Computed values

[r²SCAN+rVV10] Ba(110)/rock salt-structured MgO(001) interface (remark: this method failed a lab check: a work of adhesion's change between two substrates): work of separation = 0.34 J/m2, work of adhesion (lesser of the work of separation and twice the metal surface energy) = 0.34 J/m2, contact angle (CA) = 99 °
[r²SCAN+rVV10] trigonal Te(10-10) with a cubic CdTe(100) overlayer: work of separation = 0.31 J/m2, shortest interatomic distance across the interface = 3.05 Å, potential energy step across the interfacial dipole layer = 0.35 eV
[r²SCAN+rVV10] P-6m2 MoP(10-11) on P6/mmm ScB2(10-11): work of separation = 3.92 J/m2, shortest interatomic distance across the interface = 2.10 Å, work function of MoP minus that of ScB2 = 0.62 eV
[r²SCAN+rVV10] monoclinic ZrO2(110) with a hexagonal WS2(0001) overlayer: work of separation = 0.49 J/m2, shortest interatomic distance across the interface = 2.83 Å, dipole potential step across the interface = -0.20 eV